Simulation summary

According to r2SCAN, Fe2Ni3Ga in P-3m1 has a net magnetization of 1.26 μB/atom.
According to r2SCAN+SOC, holes in the valence band of CsS2Sb in P21/c, no. 14 has a thermopower S with 1e+18 carriers/cm³ at 900 K of 793 μV K⁻¹, a thermopower S with 1e+19 carriers/cm³ at 900 K of 594 μV K⁻¹, a thermopower S with 1e+20 carriers/cm³ at 900 K of 396 μV K⁻¹ and a thermopower S with 1e+21 carriers/cm³ at 900 K of 195 μV K⁻¹.
At the PET-OMat-S (machine-learned potential) level, Ba2Ca7Mg2Sr in I4mm, no. 107 (remark: without LO-TO splitting) shows a highest optical phonon frequency at Γ of 184 cm-1.
At the an optimally tuned hybrid with spin-orbit coupling level, CaLa2Te4 in I-42d, no. 122 shows a theoretical band gap of 1.75 eV.
According to r2SCAN, CaCu5-type LaCu5 in P6/mmm has a (1/ρ)(dρ/dT) at room temperature of 0.35 % per K, a resistivity ρ at T = 77 K of 4.5 micro-ohm cm, a lowest 8 nm nanowire resistivity among the three axes at room temperature of 19 micro-ohm cm, a current-weighted electron mean free path at room temperature of 5.1 nm, a Drude lifetime τD at room temperature of 8.0 fs and a carrier thermal conductivity at room temperature according to the Wiedemann–Franz law of 32 W/(m K).
At the r2SCAN+rVV10 level, Ca3Cu2Mg2Sb4 in P-3m1, no. 164 shows an elastic constant C11 of 118 GPa, an elastic constant C12 of 38.4 GPa, an elastic constant C13 of 25.3 GPa, an elastic constant C33 of 74.6 GPa, an elastic constant C44 of 33.5 GPa and an elastic constant C14 of 2.7 GPa.
At the r2SCAN+U+rVV10 level, C2H14F4N2O2V in P-1, no. 2 shows an electron mass 7° off the [1−10] direction of 17 m0.
According to HSE06+SOC, AlCu2InSe4 in I-42m, no. 121 has a thermoelectric power of the undoped crystal at 600 K of -654 μV K⁻¹ and a thermoelectric power of the undoped crystal at 900 K of -411 μV K⁻¹.
At the r2SCAN+rVV10 shifted to the HSE06 gap level, TlNpCl6 in P-31c shows a n∞ of 1.98, an optical dielectric constant of 3.94, an index of refraction n for 589 nm light of 2.19, a double refraction at long wavelengths of 0.016, a birefringence at 589 nm of 0.025 and a lowest photon energy with direct absorption coefficient α_dir ≥ 1 μm⁻¹ of 2.17 eV.
According to r2SCAN, Ba2CaO6Pt in Fm-3m, no. 225 has a logarithmic volume derivative of the magnetic moment of 0.05 and a bulk modulus (K) of 120 GPa.
According to r2SCAN+rVV10, AgAu2GeS4 in I222, no. 23 has a cell volume per atom of 21.4 Å^3/atom.
According to r2SCAN+rVV10, CaMgTe2 in Pmmn, no. 59 has a Vzz(Ca) of -0.69 ×10²¹ V/m², a ηQ(Ca) of 0.26, a magnitude of the Ca quadrupole coupling constant of 0.679 MHz, a highest pure quadrupole resonance frequency of calcium of 0.145 MHz, a Vzz(Mg) of 0.62 ×10²¹ V/m² and a ηQ(Mg) of 0.26.
According to r2SCAN+rVV10, C4H18Cl4MnN8O4 in P21/c, no. 14 has a 300 K effective density of valence-band states NV of 6.4e+20 per cm³, a separation of the two highest valence bands in the VBM spin channel of 0.00 eV and an energy offset to the valence-band maximum of the other spin channel of 1.73 eV.
According to HSE06, Mg2STe in R3m (+1.5% biaxial strain in the (0001) plane) has a theoretical band gap of 2.39 eV.
At the r2SCAN+rVV10 with HSE06 band edges level, the Cu(111) (Fm-3m)/LaAsTe(101) (Pnma) contact (remark: this method failed a lab check: a barrier's change between two metals on one substrate) shows an n-type barrier height of 0.13 eV.
According to HSE06, Al2Ga2InN5 in Cm, no. 8 has a theoretical band gap of 2.82 eV.